CaSiN2 (space group Pca21) by r²SCAN+rVV10 → energy of formation -1.49 eV per atom
SbOI (space group P21) by DFT-HSE06 → calculated band gap 2.28 eV
Cs2Sb2O5 (space group P4/nmm) by DFT-r2SCAN → energy of formation -1.51 eV per atom
CsCl-type AuMg by vdW-DF-cx → density of states within about 0.2 eV of the Fermi level 0.273 states/eV per atom, mean Fermi velocity 13.06 10⁵ m/s, Drude plasma energy (mean over directions) 8.793 eV, resistivity times mean free path, ρλ (mean over directions) 8.800 10⁻¹⁶ Ω m²
BeFHO (space group Pmn2₁) by DFT-r2SCAN → energy of formation -2.41 eV per atom
HfZr2Ir3Sb3 (space group P3m1) by DFT-HSE06 → calculated least direct gap 2.15 eV
tetragonal OPd (space group P4₂/mmc), at 15 GPa by PET-OMAD-S (machine-learned potential) (remark: without LO-TO splitting) → top optical phonon 680 cm⁻¹ [experiment: OPd (P42/mmc) at ambient pressure: highest zone-centre phonon = 651 cm⁻¹ (B1g, highest of Raman-active modes only, Raman scattering)]
AlNbNi₂ (space group Fm3̄m) by DFT-r2SCAN → density 7.49 g/cm³, cohesive energy 5.28 eV/atom, states at Fermi level 0.54 per eV per atom
C₆CaLa₃ (space group R3c) by DFT-r2SCAN → energy of formation -0.24 eV per atom
AlNaSi (space group P4/nmm), at 6 GPa by PET-OMAD-S (machine-learned potential) → bulk modulus 65 GPa
cubic elpasolite Cs₂F₆GdNa by DFT-PBE → largest atomic moment 6.78 μB, magnetisation 0.41 T, lead of parallel spins over the best other order 0.0 meV per magnetic atom
white tin (Sn) by DFT-PBEsol → resistivity times mean free path, ρλ (in the basal plane) 7.856 10⁻¹⁶ Ω m², resistivity times mean free path, ρλ (along c) 9.201 10⁻¹⁶ Ω m²